Formula  Symmetry  Case  Functional  Remark  Result
monoclinic Rb2TlGaSe6  Cm  -  DFT (LDA)  -  mean atomic volume 29.0 Å^3/atom
orthorhombic Fe6GeB2  Immm  -  DFT-r2SCAN  -  mean atomic volume 10.4 Å^3/atom
rhombohedral Bi3ScS6  R-3  -  r2SCAN+rVV10  -  B/G 3.48; speed of longitudinal sound waves 3.74 km/s; transverse speed of sound 1.71 km/s; average sound velocity 1.92 km/s; T_Debye 193 K; glass limit of κ_lat 0.45 W/m-K
monoclinic ZnInHfN3  Pm  -  DFT-r2SCAN  the magnetic order is undecided  site magnetic moment (max.) 0.12 μB; saturation magnetization 0.00 T; abs((N_↑ − N_↓)/(N_↑ + N_↓)) at EF 28 %
CaGaAl  P63mc  -  DFT-r2SCAN  -  Re(ε) at 633 nm 1.1; ε2 at 633 nm 49
rhombohedral Ge31TcTe8Se24  R3m  -  r2SCAN+rVV10  -  formation energy from the elements -0.11 eV/atom
amorphous Si2N2O  -  interstitial N  DFT-HSE06  this method missed its lab check in oxides; a learned potential made the glass  σ of the vertical level E − EV over sites, q = +1 → 0 0.28 eV; σ of the vertical level E − EV over sites, q = 0 → +1 0.30 eV; σ of the vertical level E − EV over sites, q = 0 → -1 0.75 eV
bcc W (100)/Ni2Si (100) junction, lattice match 2  -  -  r2SCAN+rVV10  -  ideal work of separation 5.54 J m⁻²; minimum atom–atom distance between film and substrate 2.39 Å; ΔΦ (W relative to Ni2Si) -0.407 eV